Computed values

formula; space group; theory; result
Sb2TeS2; Pm; r²SCAN+rVV10; cell volume (Z = 2) 277.5 Å³
In4Ga2P5As; P3m1; SevenNet-0+D3(BJ) (machine-learned potential); cell volume (12 atoms) 289.5 Å³